First-principles data

| compound | symmetry | functional | remark | result |
|---|---|---|---|---|
| tetragonal Y2SrTe8Se2 | P-4m2, tetragonal | vdW-DF3-opt2 | - | net magnetic moment 0.00 μB/formula unit |
| trigonal PtV2S4Se2 | P3m1, trigonal | PBEsol+SOC | another spin order may be lower | total magnetic moment 2.07 μB/formula unit |
| B27 FeB | - | DFT (PBEsol) | - | net moment per formula unit 1.13 μB |
| tetragonal Co2LaAs2 | I4/mmm, tetragonal | r2SCAN meta-GGA | - | net moment 2.03 μB per formula unit |